Simulation summary

formula, space group, functional, result
tetragonal Nb5Ga3, I4/mcm, vdW-DF-cx, cell volume V 529.6 Å³; number of atoms in the cell 32; volume per atom 16.55 Å³
monoclinic AuIn3Sn, C2/m, r²SCAN, cell volume 513.2 Å³; number of atoms in the cell 20
orthorhombic Zr2CdN, Cmcm, OFR2, conventional cell volume (16 atoms) 267.7 Å³
orthorhombic K2CuNbS4, Fddd, revPBE, volume of the unit cell 1897 Å³; number of atoms in the cell 64
tetragonal Y2Fe14B, P42/mnm, RPBE, unit cell volume (68 atoms) 935.7 Å³; volume per atom 13.76 Å³
orthorhombic Ba2Mn2SnAs4, Ibam, r²SCAN, conventional cell volume 964.8 Å³; number of atoms in the cell 36; volume per atom 26.80 Å³
rhombohedral CuCdZn5Se7, R3m, r²SCAN, "cell volume V (hexagonal axes, 42 atoms) 971.5 Å³"
hexagonal YAuGe, P63mc, RPBE, volume of the conventional unit cell (Z = 2) 130.9 Å³; volume per atom 21.81 Å³
La2Zn2I, P-6m2, SCAN, unit cell volume 142.1 Å³; number of atoms in the cell 5
TiWNiCu, Pm, PBEsol, unit-cell volume (Z = 2) 106.8 Å³; volume per atom 13.35 Å³
cubic YTiBr6, Fm-3m, r²SCAN, cell volume V (32 atoms) 1221 Å³; volume per atom 38.14 Å³
Co3Cu2In, C2/m, PBEsol, unit-cell volume 147.7 Å³; number of formula units Z 2; volume per atom 12.31 Å³
ZnRh2SiS6, P21/c, r2SCAN+rVV10, unit cell volume 725.2 Å³; number of formula units Z 4; volume per atom 18.13 Å³
cubic ScHfAl4, F-43m, PET-OMat-S (machine-learned potential), volume of the unit cell (24 atoms) 424.5 Å³
Pb3Sn2SeTe4, I4mm, PBEsol, cell volume (Z = 2) 630.6 Å³
hexagonal K2SeO3, P63, PBE, unit cell volume (12 atoms) 238.9 Å³